{"compound": "Im-3m Na(100) on C2/m Lu2Si2O7(110)", "method": "r2SCAN+rVV10", "shortest film–substrate distance [Å]": 2.29, "interface dipole barrier [eV]": 0.0287}
{"compound": "SrTl(110) (Pm-3m) on a Sm2O2Se(01-11) (P-3m1) substrate", "method": "r2SCAN+rVV10 with HSE06 band edges", "remark": "this method failed a lab check: a barrier's change between two metals on one substrate; 4f levels left out", "φBn [eV]": 0.951, "φBp [eV]": 2.02}
{"compound": "AlPt2Sc3", "space_group": "Immm", "method": "SOGGA", "N(E) within ~0.4 eV of EF [states/eV per atom]": 0.614}
{"compound": "La4O9Sr3", "space_group": "R3", "method": "DFT (r2SCAN)", "wavenumber ν̃ of the most intense IR line [cm-1]": 285, "infrared intensity IIR of the strongest IR-active phonon [km/mol]": 3876, "total infrared intensity [km/mol]": 13709, "highest polar longitudinal optical phonon frequency [cm-1]": 598}
{"compound": "NaO4TiY", "space_group": "Pbcm", "method": "r2SCAN shifted to the HSE06 gap", "n(0)": 1.97, "electronic contribution to the dielectric constant": 3.86, "refractive index at 589 nm": 2.01, "double refraction at long wavelengths": 0.078, "optical birefringence at 589 nm": 0.076, "Abbe coefficient": 32}
{"compound": "Br3I", "space_group": "P-1", "system": "under 2 GPa pressure", "method": "HSE06+D3", "theoretical bandgap [eV]": 1.91}
{"compound": "Mg5PRh6", "space_group": "Immm", "method": "DFT (r2SCAN)", "bare intraband plasma frequency ħω_p [eV]": 4.57, "smallest principal Drude plasma energy ħω_p [eV]": 4.04, "lowest plasmon energy [eV]": 17.48, "LSPR quality factor −ε′/ε″ (λ = 633 nm)": 0.29, "solar energy absorption of an opaque layer [%]": 40, "luminous transmittance of a 10 nm thick film [%]": 28}
{"compound": "CuGaO2(01-12) (R-3m) with a Sr(10-10) (P63/mmc) overlayer", "method": "r2SCAN+rVV10", "shortest film–substrate distance [Å]": 2.34, "interface dipole barrier [eV]": -1.20}
{"compound": "HSe", "space_group": "P-1", "method": "DFT (r2SCAN)", "mean atomic volume [Å³ per atom]": 19.8}
{"compound": "Si dissolved in Cu", "method": "DFT (r2SCAN)", "SFE change per unit solute content [mJ/m² per at.%]": -5.28, "γSF of the pure metal [mJ/m²]": 51.1, "solute relaxation volume [Å³]": 0.768}
{"compound": "beta-AgBiSe2(0001) slab", "system": "terminated by half a plane of Ag over Se, from the bulk band edges", "method": "hybrid DFT (HSE06)", "surface electron affinity (EA) [eV]": 4.26}
{"compound": "MnO(SeO4)", "space_group": "C2/c", "method": "r2SCAN+U and HSE06", "highest polar longitudinal optical phonon frequency [cm-1]": 907}
{"compound": "Cl6HgPdTl2", "space_group": "C2/m", "method": "hybrid DFT (HSE06)", "mean atomic volume [Å³ per atom]": 31.4}
{"compound": "CsBr3", "space_group": "Pnma", "method": "r2SCAN+rVV10", "largest phonon frequency in the Brillouin zone [cm-1]": 230, "highest LO phonon frequency at Γ [cm-1]": 230, "⟨ωph⟩ [cm-1]": 83, "θD (from mean phonon frequency) [K]": 159, "largest gap in the vibrational density of states (VDOS) [cm-1]": 36, "zero-point vibrational energy [meV atom⁻¹]": 15.4}
{"compound": "AlSb0.125P0.875/Ge0.9375Si0.0625 heterojunction, coherently strained to (110)-oriented Ge", "method": "HSE06 with spin–orbit coupling", "remark": "this method failed a lab check: barrier for electrons", "ΔEc (Ge0.9375Si0.0625 relative to AlSb0.125P0.875) [eV]": 0.219}
{"compound": "CaZn3Ge2", "space_group": "C2/m", "method": "PET-OMAD-S (machine-learned potential)", "min. optical phonon freq. at Γ (imag. as negative) [cm-1]": 46.44}